Calculated properties

Crystal  Symmetry  Case  Method  Remark  Surface electron affinity [eV]
CuS3Sb(01-12) surface  R-3  outermost layer S, subsurface Sb, from the bulk band edges  HSE06  -  5.07
OPrSbZn(1 0 1) surface  P4/nmm  outermost layer Pr, subsurface ZnO, from the bulk band edges  HSE06  4f levels left out  2.24
Lu4O12Zr3(1 -3 2) surface  P1  outermost layer O, subsurface Lu4Zr3O11, from the bulk band edges  HSE06  -  0.74
Al9BCaO18Zr(10-10) surface  P63/m  outermost layer 2 O, subsurface O and 3 O, from the bulk band edges  HSE06  -  2.20
Mg2N2Zn(1 0 0) surface  C2/m  t_film = 18.5 Å  r2SCAN+D3(BJ)-ATM  -  3.43
W4MoS6Te4  Cm  sheet, 2 layers  r2SCAN+D3(BJ)  doubtful  3.50
AsClSe  C2/m  2D slab, layer count 3  LDA  -  5.05
SSeSn  C2/m  2D slab, number of layers: 1  r2SCAN+D3(BJ)  -  5.27